First-principles data

DFT (r2SCAN) run on K4UO2(PO4)2 (P42/nmc) finished: compression modulus = 54 GPa
DFT (r2SCAN) run on Ba3YSn2O9 (P-3m1, no. 164) finished: compression modulus = 138 GPa
vdW-DF-C09 run on Ag2ZnSiTe4 (I-4, no. 82) finished: compression modulus = 55 GPa
DFT (r2SCAN) run on Mn3Pd7 (C2/m, no. 12) finished: compression modulus = 157 GPa
DFT (r2SCAN) run on Ni2CuZn (P4/mmm, no. 123) finished: compression modulus = 182 GPa
SevenNet-l3i5 (machine-learned potential) run on Pd4Ag2AlGa (Pmmm), 1 + 1 superlattice finished: compression modulus = 142 GPa
PET-OMat-S+D3(BJ) (machine-learned potential) run on Ga2BAs2Sb (Imm2) finished: compression modulus = 76 GPa
r²SCAN+rVV10 run on Nb2MoSe6 (C2/m, no. 12) finished: compression modulus = 42 GPa